Calculations on EuAl2Cl8 (P2/c, #13) with r2SCAN+rVV10 yield an rms displacement of Eu along the a axis at 298 K of 0.178 Å, a u_rms(Eu) along b at 298 K of 0.134 Å, a r.m.s. amplitude of thermal vibration of Eu along the c-axis at T = 298 K of 0.165 Å, an rms displacement of Al along the a axis at 298 K of 0.171 Å, a u_rms(Al) along b at 298 K of 0.131 Å and a r.m.s. amplitude of thermal vibration of Al along the c-axis at T = 298 K of 0.159 Å.